First-principles data

## C13H13N3O2 in P21
r2SCAN+rVV10 results
cell volume per atom: 10 Å^3/atom